{"formula": "Ca2Sc2Sb2P(100) surface", "sg": "I4/mmm", "case": "slab thickness = 4.8 Å", "xc": "DFT (r2SCAN)", "work function [eV]": 2.88}
{"formula": "Sc3InS(100) surface", "sg": "Pnma", "case": "Sc-terminated, with In beneath", "xc": "DFT (r2SCAN)", "work function [eV]": 3.48}
{"formula": "Ru2AlAs(100) surface", "sg": "P2_1", "xc": "DFT (r2SCAN)", "work function [eV]": 4.51}
{"formula": "HfFe4Al8(110) surface", "sg": "I4/mmm", "case": "terminated by half a plane of Fe, with 2 Al beneath", "xc": "DFT (r2SCAN)", "work function [eV]": 4.24}
{"formula": "Nb2Al(001) surface", "sg": "P4_2/mnm", "case": "terminated by 4 Nb, with Nb6Al5 beneath", "xc": "DFT (r2SCAN)", "work function [eV]": 3.69}
{"formula": "CrGe", "case": "(10-10)-oriented film, thickness t ≈ 12 Å", "xc": "DFT-PBEsol", "work function [eV]": 4.62}
{"formula": "Ti4InN", "sg": "Cmcm", "case": "(021) surface, ending in Ti over TiN, Ti and TiN", "xc": "DFT (r2SCAN)", "work function [eV]": 3.47}
{"formula": "RhNiP(10-10) surface", "sg": "P-62m", "case": "slab thickness = 15.3 Å", "xc": "r2SCAN+rVV10", "work function [eV]": 5.04}